DFT results

crystal; symmetry; system; theory; remark; result
ZrIrAs; Imm2, No. 44; -; r²SCAN; -; "4p-projected electron count per As site in the occupied bands 3.6; EF-referenced center of mass of the occupied As 4p partial DOS -4.84 eV"
BiIrS; P213; O on S's site, in the growth that favours it most; r²SCAN with HSE06 band edges; further charges may be stable; defect formation energy ΔHD,q (q = 0, EF = EV) 1.79 eV
NaZnAs; P4/nmm; -; r²SCAN; -; "averaged Na self-IFC 31 N/m; averaged Zn self-IFC 72 N/m; averaged As self-IFC 103 N/m"
TiNbGe₂Sb₂; P4mm, No. 99; -; r²SCAN; -; mean imaginary part of the interband dielectric function from 800 to 2500 nm 17
ScZrCu4Ga2; P-6m2; -; r²SCAN; -; "shortest Cu–Ga bond length 2.48 Å; shortest Sc–Cu bond length 2.69 Å; shortest Zr–Cu bond length 2.72 Å"
SnPbGe4S2Te4; Cm; -1.5% biaxial strain in the (001) plane; HSE; -; lowest zone-center optical phonon frequency (negative if imaginary) 43.25 cm⁻¹
Ti₃GeO₈; C222, No. 21; Sm replacing Ti (Sm_Ti), site 4k at 0.25 0.25 0.75; HSE; "further charges may be stable; 4f levels left out"; "charge-state transition level (0/-1) referenced to the VBM 1.18 eV; charge-state transition level (0/-1) under the CBM 2.79 eV"
Hf2Au; I4/mmm; -; r²SCAN+rVV10, corrected for spin-orbit coupling; -; E_form -0.5 eV per atom
Ba₆Rh₂PtAu; R3, No. 146; -; r²SCAN; -; density of states at the Fermi level with spin-orbit coupling 0.69 per eV per atom
Sr4AlTaO8; Cmmm; at 600 K; r²SCAN; -; "κph 3.2 W/m·K; isotopically pure κph 3.2 W/m·K; lattice thermal conductivity of a polycrystal with 100 nm grains 2.7 W/m·K; lattice thermal diffusivity 1.1 mm²/s; isochoric heat capacity per unit volume 2.88 MJ/(m³ K); heat-capacity-weighted anharmonic phonon linewidth as a percentage of frequency 5.3"
SrNi2In2; I4/mmm; -; PET-OMat-S (machine-learned potential); -; lowest zone-center optical phonon frequency (negative if imaginary) 96.04 cm⁻¹
SnV₄O₁₂; C2, No. 5; -; r²SCAN; -; V/N 15 A^3/atom
In₆Bi (101̄0) surface; R3̄, No. 148; outermost layer In, subsurface Bi; r²SCAN; -; vacuum work function 3.9 eV
BaLaPd₄Sn₂; P6̄m2, No. 187; -; r²SCAN; -; "size of the La NMR quadrupolar coupling CQ 47.6 MHz; max. NQR freq. (La) 10.2 MHz; Vzz(Sn) 11.4 ×10²¹ V/m²; Sn quadrupolar asymmetry parameter ηQ 0.00"
Cs₃Na₃MgI₈; R3̄m, No. 166; -; r²SCAN+rVV10; -; "5p-projected electron count per Cs site in the occupied bands 6.0; cesium 5p band centre (filled states only, valence band top at zero) -7.36 eV; 5p-projected electron count per I site in the occupied bands 5.7; iodine 5p band centre (filled states only, valence band top at zero) -0.84 eV"
Gd2Cu2In; P4/mbm; (201) surface, ending in Cu over Gd; r²SCAN; -; direction-averaged surface stress (tensile positive) 0.9 N/m
silver indium sulfide; R3̄m, No. 166; -; r²SCAN; -; electron effective mass 0.20 mₑ
CsMgCuSe2; Cmme; -; r²SCAN; -; V/N 29 A^3/atom
KAl2(PO4)2(OH)·4H2O; Pba2; -; r²SCAN+rVV10; -; "elastic stiffness constant C11 116 GPa; elastic stiffness constant C12 55.2 GPa; elastic stiffness constant C13 17.6 GPa; elastic stiffness constant C22 134 GPa; elastic stiffness constant C23 37.6 GPa; elastic stiffness constant C33 97.7 GPa"
Mg₂Pb₅S₅Se₂; Cm, No. 8; -; DD-r²SCANH; -; calculated lowest direct band-gap energy E_dir 1.423 eV
ThMg3Ru4; R-3m; -; r²SCAN; -; "shear elastic modulus 68 GPa; Young's modulus 174 GPa"
C₁₁H₁₀N₂O₂S₂; P1̄, No. 2; -; r²SCAN+rVV10; -; "elastic stiffness constant C11 18.8 GPa; elastic stiffness constant C12 8.5 GPa; elastic stiffness constant C13 11.4 GPa; elastic stiffness constant C22 25.8 GPa; elastic stiffness constant C23 11.2 GPa; elastic stiffness constant C33 23.3 GPa"
dicalcium ruthenate; I4/mmm, No. 139; -; r²SCAN; -; "real permittivity ε′ at 633 nm 4.4; imaginary part of the dielectric function at 633 nm 0.12"
Pmmn Cu3Sn(100) on I-42m Cu2CdGeTe4(110); -; -; r²SCAN+rVV10 with HSE06 band edges; this method failed a lab check: a barrier's change between two metals on one substrate; "electron barrier height 0.324 eV; hole barrier height 0.202 eV"